DFT results

According to DFT-r2SCAN, SnSr6O8 (space group Fm-3m) has a specific heat at 300 K of 0.426 J/(g K).

According to r2SCAN+rVV10, chalcopyrite SnCdAs2 has a specific heat at 300 K of 0.251 J/(g K).

At the DFT-r2SCAN level, Ga8SbAs7 (space group F-43m) shows a specific heat at 300 K of 0.311 J/(g K).

At the DFT-r2SCAN level, cuprite (Cu2O) shows a specific heat at 300 K of 0.431 J/(g K).

According to r2SCAN+rVV10, zinc-blende InSb has a specific heat at 300 K of 0.205 J/(g K).

At the DFT-r2SCAN level, MgZnSi2P4 (space group I-4) shows a specific heat at 300 K of 0.619 J/(g K).

According to r2SCAN+U, Nb3TiO6 (space group R-3) has a specific heat at 300 K of 0.454 J/(g K).